Calculated properties

## Ba2AuGa7 [P4mm]
DFT-r2SCAN results
volume of the unit cell (Z = 1): 224.9 Å³

## TiVP$_{2}$ [Imm2]
DFT (LDA) results
cell volume V: 110.1 Å³
number of atoms in the cell: 8

## Ga3AlP4 [Pmm2]
DFT-r2SCAN results
unit cell volume (8 atoms): 162.7 Å³

## TiWRu$_{2}$ [P4/mmm]
DFT-PBEsol results
unit cell volume (Z = 1): 57.27 Å³
volume per atom: 14.32 Å³

## NbWS$_{5}$ [P1]
r2SCAN+rVV10 results
unit cell volume: 1366 Å³
number of atoms in the cell: 70

## SrBi$_{4}$Ta$_{2}$O$_{11}$Te [Pmc2$_{1}$]
r2SCANh results
unit cell volume (Z = 2): 588.6 Å³

## scheelite-type sodium neodymium tungstate [I$\bar{4}$]
DFT-HSE06 results
unit-cell volume (24 atoms): 325.2 Å³

## SnMo2O7 [C2/c]
r2SCAN+rVV10 results
conventional cell volume: 466.4 Å³
number of formula units Z: 4

## RuGa$_{3}$ [P4$_{2}$/mnm]
DFT-r2SCAN results
volume of the conventional unit cell: 280.8 Å³
number of formula units Z: 4
volume per atom: 17.55 Å³

## Cd2AgV [P4/mmm]
TM results
volume of the unit cell (4 atoms): 72.35 Å³

## WMo$_{4}$Ge$_{3}$ [I4/mcm]
DFT-r2SCAN results
cell volume (32 atoms): 483.8 Å³

## monoclinic lanthanum tantalate
DFT-PBEsol results
cell volume: 322.4 Å³
number of atoms in the cell: 24

## NpS [Fm-3m]
DFT-r2SCAN results
conventional cell volume: 175.9 Å³
number of atoms in the cell: 8

## Cu$_{2}$CoSbO$_{5}$ [Cmmm]
r2SCAN+U+rVV10 results
unit cell volume: 243.9 Å³
number of formula units Z: 2
volume per atom: 13.55 Å³

## Li$_{3}$DySe$_{3}$ [R$\bar{3}$]
DFT-r2SCAN results
unit-cell volume (hexagonal axes): 925.3 Å³
number of atoms in the cell: 42
volume per atom: 22.03 Å³

## CdHg4S5 [R3m]
MACE-MPA-0 (machine-learned potential) results
unit cell volume (hexagonal axes): 809.2 Å³
number of formula units Z: 3

## Cu2ZnTiS2Se2 [Ama2]
DFT-r2SCAN results
unit cell volume (Z = 4): 650.7 Å³

## MoAl$_{4}$C$_{3}$ [P6$_{3}$/mmc]
DFT-r2SCAN results
unit cell volume (32 atoms): 396.5 Å³

## Ti$_{4}$CrPd$_{3}$ [P4/mmm]
MACE-MPA-0 (machine-learned potential) results
unit cell volume (Z = 1): 121.6 Å³

## Co$_{6}$Sn$_{5}$Al [Cmmm]
DFT-r2SCAN results
unit cell volume: 351.1 Å³
number of atoms in the cell: 24

## CaPtZn2 [Pnma]
DFT-r2SCAN results
unit cell volume: 304.3 Å³
number of formula units Z: 4
volume per atom: 19.02 Å³

## Hf2MoCd [P4/mmm]
revTPSS results
unit cell volume: 77.27 Å³
number of formula units Z: 1

## AgAl$_{2}$O$_{4}$ [P2/m]
DFT-r2SCAN results
unit cell volume: 155.8 Å³
number of atoms in the cell: 14
volume per atom: 11.13 Å³

## FePd (iron palladium) [P$\bar{6}$m2]
rVV10 results
cell volume (Z = 1): 28.38 Å³

## BaIrAl [P4/nmm]
r2SCAN+rVV10 results
cell volume V (Z = 2): 149.0 Å³
volume per atom: 24.83 Å³

## Sn4ZnSeTe4 [R3m]
DFT-r2SCAN results
conventional cell volume (hexagonal axes, 30 atoms): 940.3 Å³
volume per atom: 31.34 Å³

## Ba$_{2}$FeTaO$_{6}$ (barium iron tantalate) [Fm$\bar{3}$m]
DFT-PBEsol results
remark: not the ground state
volume of the unit cell (Z = 4): 526.3 Å³

## Co5Al2Te3 [P-3m1]
r2SCAN+rVV10 results
unit-cell volume (80 atoms): 1324 Å³

## NiS (nickel(II) sulfide) [P4$_{2}$/mmc]
PET-OMat-S (machine-learned potential) results
unit cell volume: 63.34 Å³
number of atoms in the cell: 4
volume per atom: 15.84 Å³

## InAlNSb [Pmm2]
MACE-MPA-0 (machine-learned potential) results
remark: doubtful: it relaxed to a cell whose proportions differ from the given one's by over 8%
cell volume V (4 atoms): 83.03 Å³

## Sr$_{2}$HfTiO$_{6}$ [I4/m]
DFT-r2SCAN results
unit cell volume (20 atoms): 255.7 Å³

## Ti$_{2}$VSi$_{2}$Ge [Cmmm]
DFT-PBEsol results
conventional cell volume: 168.4 Å³
number of atoms in the cell: 12